Calculated properties

With r²SCAN+rVV10 shifted to the HSE06 gap, we obtain for As1 Ga3 Se3 (Cm) an index of refraction at 12° to the a-axis for a wavelength of 589 nm of 3.06, a refractive index at 589 nm for light polarized along b of 3.07 and a refractive index at 22° from [001] at a wavelength of 589 nm of 3.13. With r²SCAN, we obtain for Au1 Cu2 Pt1 (Fm-3m) a nearest-neighbour bond length d(Cu–Au) of 2.62 Å and a nearest-neighbour bond length d(Pt–Cu) of 2.62 Å. With r²SCAN, we obtain for F2 Gd2 Mg1 Na2 O12 Si4 (P2₁/c) a m* of holes at 6° from the normal to (100) of 4.3 m_0, a hole effective mass mh* at 6° from [001] of 8.0 m_0 and a b-axis hole mass mh,b of 21 m_0. With r²SCAN, we obtain for the 99Ru Mössbauer spectrum of La4 Ni3 Ru1 Si4 (P-4m2) a Ru isomer shift relative to Ru metal of -0.17 mm/s, a signed quadrupole coupling constant (QCC) of Ru of -0.59 mm/s, a Vzz at the Ru nucleus of -7.56 ×10²¹ V/m² and a ruthenium electric field gradient (EFG) asymmetry parameter of 0.00. With r²SCAN+U, we obtain for As1 Ni1 O6 Sr2 (Fm-3m) an O 2p electron count per atom (filled states) of 5.1 and an oxygen 2p band centre (filled states only, Fermi level at zero) of -2.30 eV. With r²SCAN, we obtain for BaAg2SnGe (P4/nmm) a ρλ along the worst axis of 23.3 ×10⁻¹⁶ Ω m². Calculations on Nb1 P1 Tc1 (Pnma) with r²SCAN yield an interband contribution to ε2 at 0.5 eV of 60, an interband contribution to ε2 at 0.75 eV of 49, an interband contribution to ε2 at 1 eV of 51, an interband contribution to ε2 at 1.25 eV of 42, an interband contribution to ε2 at 1.5 eV of 29 and an interband contribution to ε2 at 2 eV of 27. With r²SCAN+rVV10, we obtain for C₇H₁₀B₂O₅ (P-1) a nearest-neighbour bond length d(H–O) of 0.97 Å, a nearest-neighbour bond length d(C–H) of 1.08 Å, a nearest-neighbour bond length d(B–O) of 1.36 Å, a first-neighbor distance r(C–C) of 1.39 Å and a nearest-neighbour bond length d(C–O) of 1.40 Å. Calculations on a magnesium substitutional on erbium in double perovskite Cs₂NaErCl₆ (at the chemical potential limit most favorable to the defect) with r²SCAN+rVV10 with HSE06 band edges (remark: further charges may be stable) yield a defect formation enthalpy with the Fermi energy at midgap of -0.58 eV. Calculations on As2 Fe1 Sc6 (P-62m) with r²SCAN yield a Drude plasma energy ħΩ_p of 1.85 eV, a vF,rms of 1.88 ×10⁵ m/s, a bulk resistivity × electron mean free path of 28.7 ×10⁻¹⁶ Ω m², a smallest intraband plasma frequency of 1.72 eV, a largest principal plasma frequency of 2.10 eV and a resistivity scaling figure of merit ρλ for the best axis of 23.6 ×10⁻¹⁶ Ω m². Calculations on amorphous Si₀.₈₅Mg₀.₁₅O₁.₂₅₅N₀.₃₉₆ with r²SCAN (remark: a learned potential made the glass) yield a per-atom formation energy of -2.398 eV atom⁻¹. With r²SCAN+U, we obtain for Ni1 O6 Si2 Zn1 (C2/c) a K0 of 109 GPa. Calculations on YFe2Ga3 (Cmcm) with r²SCAN yield a nearest-neighbour bond length d(Fe–Ga) of 2.42 Å and a nearest-neighbour bond length d(Y–Ga) of 3.09 Å. Calculations on In6Ga (C2/m) with r²SCAN yield a ρλ along the worst axis of 9.23 ×10⁻¹⁶ Ω m². With GGA-PBEsol, we obtain for Au2 Co1 Ni2 (I4mm) a ΔHf of 0.1 eV atom⁻¹. Calculations on Rb5GdO4 (Pmmn) with HSE yield a calculated Eg (direct) of 3.04 eV.